Simulation summary

Within a study of an altermagnet's splitting in HSE06 (with r²SCAN+U's k-mesh correction), ClF₃Mn₂ [No. 44] (remark: from a coarse k-mesh) is found to have an average altermagnetic spin splitting (HSE06) of 0.046 eV.
Br₂Cl₂GePb [No. 6] was studied in r2SCAN, where its high-frequency dielectric constant ε∞ equals 4.17.
Ge₂NbSb₂Zr [No. 99] was studied in PBEsol, where its phonon-limited electrical resistivity at room temperature in the lowest-resistivity direction equals 19.22 uOhm cm, its ρ_max/ρ_min over crystal directions equals 4.83, its phonon contribution to the electrical resistivity at 77 K (Ziman formula) equals 3.52 uOhm cm, its phonon-limited TCR at room temperature equals 0.37 % per K, its Drude relaxation time at room temperature equals 20.0 fs and its plasma frequency (PBEsol) equals 3.06 eV.
C₂TaZr [No. 187] was studied in PW91, where its mean atomic volume equals 12.0 A^3/atom.
Mo₂O₈PbTl₂ [No. 166] was studied in HSE06, where its computed smallest direct band-gap energy Eg,dir equals 4.37 eV.
GeO₄Tc [No. 63] was studied in r2SCAN, where its computed smallest direct band-gap energy Eg,dir equals 1.17 eV.
antiperovskite Ni3CdC [Pm-3m] was studied in MACE-MPA-0 (machine-learned potential), where its mean atomic volume equals 11.5 A^3/atom.
magnesia (MgO) [No. 225] was studied in PBEsol, where its conduction-band effective mass equals 0.34 m_e.